First-principles data

Ba₂Ag₃In₄Al (P4̄m2) by r2SCAN => energy above hull 52 meV/atom, cohesive energy 2.96 eV/atom, states at Fermi level 0.47 per eV per atom, unenhanced Sommerfeld coefficient 11.1 mJ/(mol K²), density 6.72 g/cm³
MgNi₂Zn₃ (P6/mmm) by PBEsol+DMFT => electronic heat capacity coefficient γ 6.714 mJ/(mol K²)